CuAlSTe [Pmm2]; HSE; volume of the conventional unit cell (4 atoms) 90.69 Å³
PuFeC2 [P4/nmm]; r²SCAN; volume of the conventional unit cell 94.72 Å³; number of atoms in the cell 8; volume per atom 11.84 Å³